First-principles data

Ba$_{2}$AlSiP (#11) | r2SCAN+rVV10 | bulk elastic modulus: 33 GPa
CaAg$_{3}$Ga$_{2}$ (#191) | DFT-r2SCAN | bulk elastic modulus: 74 GPa
ZnMo$_{2}$F$_{8}$ (#2) | r2SCAN+U | bulk elastic modulus: 33 GPa
HgCd$_{2}$SeS$_{2}$ (#36) | r2SCAN+rVV10 | bulk elastic modulus: 59 GPa
Nb$_{3}$N$_{2}$ (#167) | DFT-r2SCAN | bulk elastic modulus: 287 GPa
Ni$_{5}$GaAl$_{4}$ (#123) | DFT-r2SCAN | bulk elastic modulus: 178 GPa
La2SbTe (P4/mmm) | r2SCAN+rVV10 | bulk elastic modulus: 60 GPa
Ti$_{5}$Rh$_{6}$Zn (#71) | DFT-r2SCAN | bulk elastic modulus: 201 GPa
WOF$_{4}$ (#79) | r2SCAN+rVV10 | bulk elastic modulus: 24 GPa
Ba$_{2}$UCdO$_{6}$ (#225) | MACE-MPA-0 (machine-learned potential) | bulk elastic modulus: 100 GPa
Ta$_{5}$CrFe$_{4}$ (#123) | DFT-r2SCAN | bulk elastic modulus: 214 GPa
ThSi2-type YbSi$_{2}$ | DFT-r2SCAN | bulk elastic modulus: 71 GPa
Sr$_{2}$MnIrO$_{6}$ (#87) | r2SCAN+U | bulk elastic modulus: 150 GPa
Sc$_{2}$RuCo (#123) | DFT-PBEsol | bulk elastic modulus: 143 GPa
cubic double perovskite Sr$_{2}$ZnMoO$_{6}$ | DFT-r2SCAN | bulk elastic modulus: 152 GPa
Mg$_{2}$Cd$_{5}$Te$_{7}$ (#160) | MACE-MPA-0+D3(BJ) (machine-learned potential) | bulk elastic modulus: 39 GPa
IrAuZn2 (Cmmm) | DFT-r2SCAN | bulk elastic modulus: 184 GPa
V$_{3}$Cr$_{2}$GaSn$_{2}$ (#87) | DFT-r2SCAN | bulk elastic modulus: 100 GPa
Zr$_{2}$TaAlB$_{8}$ (#191) | DFT-r2SCAN | bulk elastic modulus: 239 GPa
CaTi$_{2}$Ir$_{3}$ (#123) | DFT-r2SCAN | bulk elastic modulus: 154 GPa
Be$_{6}$Si$_{5}$O$_{12}$ (#217) | DFT-PBEsol | bulk elastic modulus: 166 GPa
La2MnZnAs2O2 (P-4m2) | DFT-r2SCAN | bulk elastic modulus: 75 GPa
ZnMnGa$_{4}$S$_{8}$ (#81) | DFT-r2SCAN | bulk elastic modulus: 48 GPa
Sc3Co2IrSn3 (P-62m) | DFT-r2SCAN | bulk elastic modulus: 109 GPa
Zr2TaS6 (C2/m) | r2SCAN+rVV10 | bulk elastic modulus: 41 GPa
La$_{7}$Pd$_{3}$ (#186) | DFT-r2SCAN | bulk elastic modulus: 43 GPa
Y3Si5 (Fdd2) | DFT-r2SCAN | bulk elastic modulus: 87 GPa
CuVTe$_{2}$ (#11) | DFT-r2SCAN | bulk elastic modulus: 56 GPa
Ru$_{2}$NiPtO$_{8}$ (#71) | PET-OMat-S (machine-learned potential) | bulk elastic modulus: 204 GPa
double perovskite Sr$_{2}$NiUO$_{6}$ | r2SCAN+U | bulk elastic modulus: 130 GPa
InGa$_{2}$AlSb$_{3}$As (#1) | DFT-PBEsol | bulk elastic modulus: 53 GPa
Au5AgZn (P4/mmm) | DFT-PBEsol | bulk elastic modulus: 139 GPa